Calculated properties

formula, symmetry, theory, result
TiZrBi intermetallic, "I4/mmm, no. 139", PET-OMat-S (machine-learned potential), conventional cell volume 273.9 Å³; number of formula units Z 4; volume per atom 22.83 Å³
TmTa5B12, R-3m, r²SCAN, conventional cell volume (hexagonal axes) 506.5 Å³; number of atoms in the cell 54
Al2Ga2P3As, "Amm2, no. 38", PET-OMat-S (machine-learned potential), conventional cell volume 344.6 Å³; number of formula units Z 2
Pt5AuZn4 intermetallic, "P4/mmm, no. 123", r²SCAN, conventional cell volume (10 atoms) 145.8 Å³; volume per atom 14.58 Å³
RbSr2O6I, R-3, r²SCAN, conventional cell volume (hexagonal axes) 495.5 Å³; number of atoms in the cell 30
Ga2TaNbN4 (gallium tantalum niobium nitride), "P-6m2, no. 187", PET-OMat-S (machine-learned potential), conventional cell volume 82.70 Å³; number of formula units Z 1
Co2Au2O5 (cobalt gold oxide), "P42mc, no. 105", r2SCAN+U, conventional cell volume (Z = 2) 248.2 Å³; volume per atom 13.79 Å³
zinc-blende tungsten mononitride, -, LDA, conventional cell volume (8 atoms) 96.15 Å³